First-principles data

tetragonal Mg4NiZn3 (space group P4/mmm)
functional: r2SCAN meta-GGA
remark: metallic, and in good metals electrons carry most of the heat
K/μ: 1.95
speed of longitudinal sound waves: 4.97 km/s
transverse wave speed cT: 2.74 km/s
average sound velocity: 3.06 km/s
Debye temperature: 359 K
lower limit of lattice thermal conductivity: 0.90 W/m-K

orthorhombic MnCd3O4 (space group Pmmm)
functional: DFT-LDA
remark: not the ground state
theoretical band gap: 0.0 eV

CsCl-type RuAl, dilute solid solution of titanium
functional: r2SCAN meta-GGA
remark: it replaces Al; with a chemical potential of -1.42 eV for the replaced atom
heat of solution with respect to the pure elemental solute: -2.08 eV

hexagonal CaAuSb (space group P6_3mc)
functional: r2SCAN meta-GGA
DOS at EF: 0.024 per eV per atom

Sr8P5Cl (space group I-4)
functional: r2SCAN+rVV10
E_hull: 0.0 meV/atom
cohesive energy (E_coh): 3.98 eV/atom
density: 3.76 g/cm³

monoclinic Pd5B2 (space group C2/c), B 1s core electrons, reference: ZrB2, in space group 191
functional: r2SCAN meta-GGA
core-electron binding energy (CEBE) measured from the Fermi level: 188.52 eV
core-level shift: 0.62 eV
initial-state core-level shift: 1.08 eV
final-state screening contribution to the chemical shift: -0.45 eV

orthorhombic Hf2B3 (space group Cmcm)
functional: r2SCAN meta-GGA
R at λ = 450 nm: 46 %
R at λ = 550 nm: 46 %
R at λ = 633 nm: 46 %
R at λ = 650 nm: 46 %

monoclinic Cu3(SeO3)2Br2 (space group C2/m)
functional: r2SCAN+U+rVV10
Vzz(Se): -35.1 ×10²¹ V/m²
quadrupole asymmetry parameter for selenium: 0.15
Vzz(Br): 26.1 ×10²¹ V/m²
quadrupole asymmetry parameter for bromine: 0.28
size of the Br NMR quadrupolar coupling CQ: 195 MHz
max. NQR freq. (Br): 98.7 MHz

rhombohedral CdInSbTe (space group R3m)
functional: r2SCAN+rVV10 and r2SCAN
remark: signs depend on the cell's orientation
piezoelectric coefficient d15: 1.6 pC/N
piezoelectric coefficient d22: 0.1 pC/N
piezoelectric coefficient d31: -0.1 pC/N
piezoelectric coefficient d33: 0.0 pC/N

monoclinic Ca2PaNpO8 (space group P2/m)
functional: r2SCAN meta-GGA
E_hull: 64 meV/atom
cohesive energy (E_coh): 6.44 eV/atom
density: 7.29 g/cm³
formation energy per atom including spin-orbit coupling: -3.340 eV/atom

cubic NbFe4Al (space group F-43m)
functional: r2SCAN meta-GGA
d ln M/d ln V: 1.56
bulk modulus of elasticity: 152 GPa

CdSiP2 chalcopyrite
functional: r2SCAN meta-GGA
combined compliance S11 + S12 (0 K): 9.67 1/TPa
elastic compliance S13 at 0 K: -5.86 1/TPa
elastic compliance S33 at 0 K: 16.4 1/TPa

Mn4Pt2CuAg (space group C222), +3% biaxial strain in the (001) plane
functional: PBEsol+DMFT
maximum dynamically screened moment of a d shell in the paramagnetic state: 3.795 μB
maximum equal-time d-shell moment: 3.908 μB

orthorhombic La2Zn5Ge (space group Cmcm)
functional: r2SCAN meta-GGA
Zn–Ge nearest-neighbor distance: 2.52 Å
distance between nearest zinc atoms: 2.52 Å
La–Zn nearest-neighbor distance: 3.14 Å

hexagonal RbYTe2 (space group P6_3/mmc)
functional: r2SCAN meta-GGA
formation energy per atom: -1.7 eV/atom

orthorhombic LiCeBiS4 (space group Imma)
functional: r2SCAN+rVV10
Vzz(Bi): 6.42 ×10²¹ V/m²
quadrupole asymmetry parameter for bismuth: 0.92
size of the Bi NMR quadrupolar coupling CQ: 65.6 MHz
max. NQR freq. (Bi): 10.1 MHz

tetragonal Ca2NiIr4Ge3 (space group P-4m2)
functional: r2SCAN meta-GGA
remark: metallic, and in good metals electrons carry most of the heat
K/μ: 3.00
speed of longitudinal sound waves: 4.58 km/s
transverse wave speed cT: 2.20 km/s
average sound velocity: 2.48 km/s
Debye temperature: 284 K
lower limit of lattice thermal conductivity: 0.74 W/m-K

monoclinic Ba2MgAl2 (space group C2/m)
functional: r2SCAN meta-GGA
ε2^inter(0.5 eV): 41
ε2^inter(0.75 eV): 30
ε2^inter(1 eV): 27
ε2^inter(1.25 eV): 19
ε2^inter(1.5 eV): 18
ε2^inter(2 eV): 17

orthorhombic TiRhAs (space group Pnma)
functional: r2SCAN meta-GGA
L* (CIELAB colour): 78
color coordinate a*: 1
CIE b*: 1
CIELAB chroma C*: 1

orthorhombic Mg6ZnO7 (space group Immm)
functional: DFT (PBEsol)
Debye temperature ΘD from the average sound velocity: 832.7 K

BiInO3 (space group Pnma), (110) surface
functional: r2SCAN meta-GGA
E_surf: 0.9 J/m^2

Na2PbHfCl8 (space group P2/m)
functional: r2SCAN+rVV10
average Bader volume of Na: 9.3 Å³
average Bader volume of Pb: 24.8 Å³
average Bader volume of Hf: 11.5 Å³
average Bader volume of Cl: 33.4 Å³

monoclinic Cr2TiO8 (space group C2/c)
functional: r2SCAN+rVV10
remark: without LO-TO splitting
highest phonon wavenumber at q = 0 (without LO–TO splitting): 1074 cm-1

Nb3AlC2 (space group P63/mmc)
functional: r2SCAN meta-GGA
mean atomic volume: 13 Å^3/atom

CaAg6Sn6 (space group Immm)
functional: r2SCAN meta-GGA
ε2^inter(3 eV): 12
ε2^inter(5 eV): 3.7

CuGaS2(110) with an YAlO3(001) overlayer, fit 2
functional: r2SCAN+rVV10 with HSE06 band edges
valence-band offset (YAlO3 minus CuGaS2): -2.69 eV
conduction-band offset (YAlO3 minus CuGaS2): 2.49 eV

orthorhombic RhPTe (space group Pca2_1)
functional: r2SCAN meta-GGA
occupation n_5p per Te atom: 4.0
tellurium 5p band centre (filled states only, valence band top at zero): -3.75 eV

cubic InN
functional: r2SCAN with spin–orbit coupling
remark: The undoped crystal's own electrons and holes change the coefficient by 10 μV/K or more up to 10²⁰ per cm³ at 300 K, up to 10²⁰ at 600 K and up to 10²⁰ at 900 K, and the second set's often at heavier doping and lower temperature too. Those values, of which some even have their sign reversed, hang on the gap, and on giving electrons and holes the same relaxation time. r2SCAN can close a real gap. HSE06 gives these bands a gap of 0.48 eV
intrinsic Seebeck coefficient at 300 K with DOS scattering: -19 uV/K
intrinsic Seebeck coefficient at 600 K with DOS scattering: -17 uV/K
intrinsic Seebeck coefficient at 900 K with DOS scattering: -16 uV/K

LuIrSi (space group Pnma), electrons
functional: HSE06 with spin–orbit coupling
600 K Seebeck coefficient when doped to 1e+18 carriers per cubic centimeter: -12 uV/K
600 K Seebeck coefficient when doped to 1e+19 carriers per cubic centimeter: -12 uV/K
600 K Seebeck coefficient when doped to 1e+20 carriers per cubic centimeter: -13 uV/K
600 K Seebeck coefficient when doped to 1e+21 carriers per cubic centimeter: -17 uV/K

orthorhombic Sr2MoO4 (space group Pbca)
functional: r2SCAN+U and HSE06
remark: has imaginary modes
max. polar LO freq.: 736 cm-1

monoclinic CaW2O6 (space group C2/m)
functional: r2SCAN+U
second-order elastic constant C11: 237 GPa
second-order elastic constant C12: 138 GPa
second-order elastic constant C13: 62.0 GPa
second-order elastic constant C22: 226 GPa
second-order elastic constant C23: 62.3 GPa
second-order elastic constant C33: 105 GPa

cubic Ni6Zn2C(111) slab (space group Fm-3m), film thickness 16.6 Å
functional: PBEsol+DMFT
maximum dynamically screened moment of a d shell in the paramagnetic state: 0.084 μB
maximum equal-time d-shell moment: 1.007 μB
mass enhancement factor: 1.335